Crystal & Symmetry & Method & Result \\
\hline
C$_{14}$H$_{15}$AlBCl$_4$NO$_2$ & P$\bar{1}$, triclinic & r²SCAN+rVV10 & electrons per atom (filled shells, B 2p) 1.3; band centre from the valence band top (filled shells, B 2p) -5.50 eV; electrons per atom (filled shells, C 2p) 2.8; band centre from the valence band top (filled shells, C 2p) -4.92 eV; electrons per atom (filled shells, O 2p) 4.6; band centre from the valence band top (filled shells, O 2p) -5.31 eV \\
Ni4GeSi3 & P21/m & r²SCAN & electrons per atom (filled shells, Si 3p) 2.9; band centre from the Fermi level (filled shells, Si 3p) -4.64 eV \\
Ag5GaAl6 & C2/m & r²SCAN & electrons per atom (filled shells, Al 3p) 2.3; band centre from the Fermi level (filled shells, Al 3p) -4.17 eV \\
BaZnOSe & Cmcm, orthorhombic & r²SCAN & electrons per atom (filled shells, Se 4p) 5.2; band centre from the valence band top (filled shells, Se 4p) -1.91 eV \\